Simulation summary

At the HSE06 level, MgGa2O4 (R3m, No. 160) shows a volume of the unit cell (hexagonal axes) of 431.3 Å³ and a number of formula units Z of 6.
At the PBEsol level, LuPdAu2 (P4/mmm, No. 123) shows a volume of the unit cell (4 atoms) of 71.32 Å³.
According to PET-OMAD-S (machine-learned potential), MgPb4SnSe2S4 (Pm, No. 6) has a volume of the unit cell of 298.9 Å³ and a number of formula units Z of 1.
According to PET-MAD-S 1.6 (machine-learned potential), Ga3Sc2Sb5 (Imm2) has a volume of the unit cell (Z = 2) of 635.1 Å³.
According to mBEEF, KNaMg2P2 (P4mm, No. 99) has a volume of the unit cell of 138.4 Å³ and a number of formula units Z of 1.
At the r²SCAN level, CoInSn3 (C2/m, No. 12) shows a volume of the unit cell of 446.0 Å³ and a number of formula units Z of 4.
According to r2SCAN+U, Ni2Sc2O5 (Pbam, No. 55) has a volume of the unit cell of 369.0 Å³ and a number of formula units Z of 4.
At the PET-OMAD-S (machine-learned potential) level, GaAlS3 (R3c, No. 161) shows a volume of the unit cell (hexagonal axes) of 525.7 Å³ and a number of atoms in the cell of 30.
At the PET-OMAD-S (machine-learned potential) level, CaIn2O4 (Cmcm, No. 63) shows a volume of the unit cell (Z = 4) of 353.0 Å³ and a volume per atom of 12.61 Å³.
According to GFN1-xTB (tight binding), GeSi7 (Pmm2, No. 25) has a volume of the unit cell of 178.2 Å³, a number of formula units Z of 1 and a volume per atom of 22.28 Å³.
At the PBEsol level, K2MgNiF6 (P4/mmm, No. 123) shows a volume of the unit cell (Z = 1) of 127.5 Å³ and a volume per atom of 12.75 Å³.
At the r²SCAN level, LiUNbO6 (P21/c) shows a volume of the unit cell of 489.2 Å³ and a number of atoms in the cell of 36.